First-principles data

r²SCAN predicts that Co3 Ir2 Si5 [P4/mmm, tetragonal] has a conventional cell volume (10 atoms) of 115.7 Å³.

HSE gives V2WB6 [R-3m] a unit cell volume (hexagonal axes, Z = 3) of 216.1 Å³ and a volume per atom of 8.004 Å³.

r2SCAN+rVV10 gives Be1 Te4 Zn3 [P-43m, cubic] a conventional cell volume of 213.0 Å³ and a number of atoms in the cell of 8.

GGA-PBE predicts that HfCrN2 [P-6m2] has a cell volume V of 40.45 Å³ and a number of formula units Z of 1.

PET-OMat-S (machine-learned potential) predicts that ruthenium aluminide (RuAl) [P213, cubic] has a unit cell volume of 112.7 Å³ and a number of atoms in the cell of 8.

PET-OMAD-S (machine-learned potential) predicts that double perovskite Ba2LiOsO6 has a cell volume V of 519.6 Å³, a number of atoms in the cell of 40 and a volume per atom of 12.99 Å³.

r2SCAN+rVV10 gives S4 Tl1 Y1 [I4/mcm, tetragonal] a volume of the conventional unit cell of 553.2 Å³ and a number of atoms in the cell of 24.

r²SCAN predicts that Ba1 O4 Zn3 [P21, monoclinic] has a unit cell volume of 221.9 Å³ and a number of atoms in the cell of 16.

LAK predicts that Pd2 Si2 Y1 [I4/mmm, tetragonal] has a cell volume (Z = 2) of 174.9 Å³.

HISS gives Ba1 Si1 Zn2 [R3m, rhombohedral] a conventional cell volume (hexagonal axes) of 293.2 Å³, a number of atoms in the cell of 12 and a volume per atom of 24.43 Å³.

r2SCAN+D3(BJ) gives 1T-tantalum disulfide [P-3m1, trigonal] a volume of the unit cell of 57.97 Å³ and a number of atoms in the cell of 3.

GGA-PBEsol gives MnFeNi6 [Cmmm] a unit cell volume of 343.1 Å³, a number of atoms in the cell of 32 and a volume per atom of 10.72 Å³.

r²SCAN predicts that Ac2 O5 Si1 [P21/c, monoclinic] has a unit-cell volume of 513.0 Å³ and a number of atoms in the cell of 32.

r2SCAN+D3(BJ) gives copper iodide (CuI) [P3m1, trigonal] a unit cell volume of 313.1 Å³, a number of formula units Z of 6 and a volume per atom of 26.09 Å³.

r²SCAN predicts that Cr2Cu5Ni [I4/mmm] has a unit cell volume (16 atoms) of 195.7 Å³.

HSE12s predicts that Al2 Cd3 In1 Y6 [Immm, orthorhombic] has a volume of the unit cell of 611.3 Å³ and a number of atoms in the cell of 24.

r2SCAN+U predicts that Mg1 Ni1 O9 P2 Ti1 [Pnma, orthorhombic] has a cell volume V of 650.7 Å³, a number of formula units Z of 4 and a volume per atom of 11.62 Å³.

r²SCAN predicts that Au7 Pt1 Sc1 [Imm2, orthorhombic] has a unit cell volume (Z = 2) of 313.6 Å³ and a volume per atom of 17.42 Å³.

GGA-PBEsol predicts that Ru4Au5 [I4/mmm] has a cell volume V (18 atoms) of 277.6 Å³.

MACE-MPA-0 (machine-learned potential) predicts that In3GaN4 [P3m1] has a unit cell volume of 120.5 Å³ and a number of formula units Z of 1.

SevenNet-0 (machine-learned potential) gives CsAgF3 [I4/mcm] a volume of the conventional unit cell of 380.6 Å³, a number of atoms in the cell of 20 and a volume per atom of 19.03 Å³.

GGA-PBEsol predicts that orthorhombic osmium diboride [Pmmn, orthorhombic] has a conventional cell volume of 54.29 Å³, a number of formula units Z of 2 and a volume per atom of 9.048 Å³.

r2SCAN+D3(BJ)-ATM gives Hg3 S3 Te1 Zn1 [R3m, rhombohedral] a unit cell volume (hexagonal axes, 24 atoms) of 626.2 Å³.

r²SCAN predicts that silica (SiO2) [P6322, hexagonal] has a unit cell volume of 188.1 Å³ and a number of atoms in the cell of 12.